With PET-OMat-S (machine-learned potential), we obtain for AgLi3Se2 in Cmme a cell volume of 637.6 Å³ and a number of formula units Z of 4.
With TM, we obtain for GaAlN2 in R3m a cell volume (hexagonal axes, 12 atoms) of 131.1 Å³.
Calculations on NaGaH4 in Cmcm, no. 63 with r²SCAN yield a cell volume of 311.5 Å³ and a number of atoms in the cell of 24.
With r2SCAN+rVV10, we obtain for AlSe in P63/mmc, no. 194 a cell volume of 200.3 Å³ and a number of atoms in the cell of 8.
Calculations on Ca3RhO6 in R-3, no. 148 with r²SCAN yield a cell volume (hexagonal axes) of 822.0 Å³ and a number of atoms in the cell of 60.
Calculations on Sc4Mo4B5C in P1, no. 1 with r²SCAN yield a cell volume (14 atoms) of 195.8 Å³.
With HSE, we obtain for CaYPt2 in P4/mmm, no. 123 a cell volume (Z = 1) of 85.76 Å³ and a volume per atom of 21.44 Å³.
Calculations on AgPd2Sn4 in R-3m, no. 166 with r²SCAN yield a cell volume (hexagonal axes, 21 atoms) of 465.0 Å³.
Calculations on In6SeS3 in Pm, no. 6 with HISS yield a cell volume of 252.0 Å³ and a number of formula units Z of 1.
With r2SCAN+D3(BJ), we obtain for YIr in P63/mmc a cell volume of 89.91 Å³ and a number of formula units Z of 2.
With HISS, we obtain for TaW2 in Fd-3m, no. 227 a cell volume of 410.5 Å³ and a number of atoms in the cell of 24.
With HSE, we obtain for HfZr3Ti2N6 in P-3m1 a cell volume of 131.7 Å³ and a number of atoms in the cell of 12.
Calculations on NaLiWO4 in I-4, no. 82 with r²SCAN yield a cell volume of 224.4 Å³ and a number of atoms in the cell of 14.
With MACE-MPA-0 (machine-learned potential), we obtain for Ba2Sn2Se3Te3 in Cm, no. 8 (remark: doubtful: it relaxed to a cell whose proportions differ from the given one's by over 8%) a cell volume of 721.4 Å³ and a number of formula units Z of 2.
With rSCAN, we obtain for NaPSeTe in P3m1, no. 156 a cell volume of 126.8 Å³, a number of formula units Z of 1 and a volume per atom of 31.70 Å³.
Calculations on Li3SbSe4 in P-43m, no. 215 with HSE yield a cell volume (Z = 1) of 259.7 Å³.
Calculations on SnSi3 in P-3m1, no. 164 with PET-OMAD-S (machine-learned potential) yield a cell volume of 186.0 Å³ and a number of formula units Z of 2.
Calculations on WMo4 in Fmmm, no. 69 with PET-OMAD-S (machine-learned potential) yield a cell volume of 308.2 Å³, a number of formula units Z of 4 and a volume per atom of 15.41 Å³.
With r2SCAN+rVV10, we obtain for anti-Ruddlesden-Popper Na4OI2 a cell volume of 335.2 Å³ and a number of atoms in the cell of 14.
Calculations on Tl2HgSiSe4 in I-42m, no. 121 with r2SCANh yield a cell volume (Z = 2) of 441.8 Å³ and a volume per atom of 27.61 Å³.
Calculations on CoCu2S4 in Imma with GGA-PBEsol yield a cell volume (28 atoms) of 427.4 Å³ and a volume per atom of 15.27 Å³.
With HSE, we obtain for SrMgBiF in P4/nmm a cell volume of 196.1 Å³ and a number of atoms in the cell of 8.
With GGA-PBEsol, we obtain for In2GaBP4 in I-42m, no. 121 a cell volume (16 atoms) of 319.0 Å³ and a volume per atom of 19.94 Å³.
With rev-vdW-DF2, we obtain for HfCl2Br2 in P2/c, no. 13 (remark: doubtful: two programs disagree under rev-vdW-DF2) a cell volume (10 atoms) of 296.7 Å³ and a volume per atom of 29.67 Å³.